{"formula": "Nb3S5", "sg": "P1", "xc": "HSE06+SOC", "thermopower S (undoped, T = 300 K) [uV/K]": 20, "thermopower S (undoped, T = 600 K) [uV/K]": 50, "thermopower S (undoped, T = 900 K) [uV/K]": 70}
{"formula": "FeSi4P4", "sg": "P1", "xc": "HSE06+SOC", "thermopower S (undoped, T = 900 K) [uV/K]": -376}